We ran DFT (r2SCAN) on YScCO in P6₃mc and found that its cell volume V (Z = 2) is 123.2 Å³.
When GdNdO₂ in R-3m is calculated with PET-OMat-S (machine-learned potential), the cell volume V (hexagonal axes, Z = 3) is 186.9 Å³.
When Cd₅Hg₃Te₈ in Pm is calculated with PET-OMAD-S (machine-learned potential), the cell volume V is 550.3 Å³ and the number of formula units Z is 1.
We ran BEEF-vdW on ZrNiAuAl in P-3m1 and found that its cell volume V is 136.1 Å³, its number of atoms in the cell is 8 and its volume per atom is 17.01 Å³.
When Zr₃N in P6₃22 is calculated with DFT (LDA), the cell volume V is 139.3 Å³ and the number of formula units Z is 2.
We ran r2SCAN+U+rVV10 on Cs₂Mn₂Cl₇ in Cmmm and found that its cell volume V is 662.9 Å³ and its number of atoms in the cell is 22.
We ran PET-MAD-S 1.6 (machine-learned potential) on Sr₂Zn₄AlInSi₂ in C2 and found that its cell volume V is 406.8 Å³ and its number of formula units Z is 2.
When Co₅Pd₃ in P-6m2 is calculated with DFT (PBE), the cell volume V is 101.8 Å³ and the number of formula units Z is 1.
When Sn2AuI7 in P-1 is calculated with SG4, the cell volume V (Z = 1) is 366.7 Å³.
We ran PET-OMat-S (machine-learned potential) on Ga4AlP2As3 in I-4m2 and found that its cell volume V is 450.7 Å³ and its number of formula units Z is 2.
When AuSb₄ in Ccce is calculated with DFT (PBE), the cell volume V (20 atoms) is 551.7 Å³.
When Cs2HfCl6 in Fm-3m is calculated with PW91, the cell volume V is 1229 Å³ and the number of atoms in the cell is 36.